Computed values

Q: What does HSE06 give for Lu3Y13O24 (P1)?
A: The electronic permittivity is 3.56, the refractive index is 1.89, the birefringence is 0.001, the reflectance below the gap is 0.095 and the electronic polarisability is 64.9 Å³ per formula unit.

Task: estimate the r²SCAN+U and HSE06 result for VBaF5 (C2/c).
Answer: electronic permittivity 2.11, ionic permittivity 4.36, refractive index 1.45, birefringence 0.036, reflectance below the gap 0.034 and electronic polarisability 8.16 Å³ per formula unit

Task: estimate the r²SCAN result for K2ZnSi2O6 (C2221).
Answer: electronic permittivity 2.55, lowest optical vibration at Γ 40 cm⁻¹, highest vibration at Γ, with the longitudinal shift 1079 cm⁻¹, lowest polar vibration 40 cm⁻¹ and static birefringence 0.46

Task: estimate the HSE06, on the structure from r²SCAN+U result for VY2O5 (C2/c).
Answer: electronic permittivity 3.79